Simulation summary

Task: estimate the r²SCAN+SOC result for RhAl8 (I4/mmm).
Answer: unit cell volume (18 atoms) 275.0 Å³